First-principles data

NiMnSb(111)/WS2(0001) Schottky contact / r²SCAN+rVV10 with HSE06 band edges (remark: this method failed a lab check: a barrier's change between two metals on one substrate) / electron injection barrier: 0.53 eV / hole injection barrier: 0.97 eV